Compound & Space group & Theory & Remark & Result \\
\hline
monoclinic ordered Cd0.5Mg0.5S0.25Te0.75 & Cm, no. 8 & PBEsol & - & cell volume V (16 atoms) 496.2 Å³; volume per atom 31.01 Å³ \\
tetragonal NdBiSbO4I & I4/mmm, no. 139 & PBEsol & - & cell volume V (Z = 4) 572.2 Å³ \\
orthorhombic Ta3OsRu2Fe3Zn3 & Imm2, no. 44 & HSE06 & doubtful & cell volume V 347.1 Å³; number of formula units Z 2 \\
Pb2SeTe & P4/mmm & r²SCAN & - & cell volume V 129.3 Å³; number of formula units Z 1; volume per atom 32.32 Å³ \\
La4SnPbO10 & P2/m & PET-OMat-S (machine-learned potential) & - & cell volume V (Z = 1) 227.0 Å³ \\
rhombohedral MnThI6 & R-3, no. 148 & r²SCAN+U+rVV10 & - & cell volume V (hexagonal axes) 957.4 Å³; number of atoms in the cell 24 \\
monoclinic Fr2Rb2CuAg3Te4 & Cm, no. 8 & PBEsol & - & cell volume V 824.9 Å³; number of atoms in the cell 24 \\
BaLaSi & Pnma & r²SCAN & - & cell volume V (Z = 4) 406.4 Å³ \\
tetragonal FeBi2 & I4/mcm, no. 140 & PBEsol & - & cell volume V 266.2 Å³; number of formula units Z 4; volume per atom 22.19 Å³ \\
triclinic BeCd7Si8As12P4 & P1, no. 1 & B3LYP & - & cell volume V (32 atoms) 755.8 Å³ \\
orthorhombic CuSn4 & Ccce, no. 68 & vdW-DF & - & cell volume V (Z = 4) 543.5 Å³; volume per atom 27.17 Å³ \\
trigonal Hf2TiS6 & P-3m1, no. 164 & r²SCAN+D4 & - & cell volume V (9 atoms) 195.5 Å³ \\
Zr3TiN2 & Amm2 & PET-MAD-S 1.6 (machine-learned potential) & - & cell volume V (12 atoms) 181.9 Å³; volume per atom 15.15 Å³ \\
tetragonal CsMgAgTe2 & I-4m2, no. 119 & PET-OMAD-S+D3(BJ) (machine-learned potential) & - & cell volume V 297.0 Å³; number of formula units Z 2 \\
rhombohedral KN3 & R-3m, no. 166 & r²SCAN & - & cell volume V (hexagonal axes) 244.6 Å³; number of atoms in the cell 12; volume per atom 20.38 Å³ \\
orthorhombic KNa3In9 & Cmce, no. 64 & r²SCAN & - & cell volume V 2912 Å³; number of formula units Z 8 \\